Compound, Symmetry, Case, Functional, E_form [eV/atom], experiment
Mn2TiAl, Fm-3m, -, r2SCAN, -0.3, -
Tl2S, P-3m1, -, r2SCAN+rVV10, -0.4, Tl2S (anti-CdI2 type): formation enthalpy = -97 kJ/mol
WAu4, I4/m, -, r2SCAN+rVV10, 0.4, -
Zr3GeP, Cm, Cm order with 50% unlike pairs, PBEsol, -0.9, -
BaCdPo2, Pnma, -, HSE06+D3, -1.0, -
Mg4Hf3VN8, R-3m, -, r2SCAN, -1.5, -
Sb(TeO3)Cl, Pnma, -, r2SCAN+rVV10, -1.3, -
B3PAsSb, P3m1, -, PET-MAD-S 1.6 (machine-learned potential), 0.0, -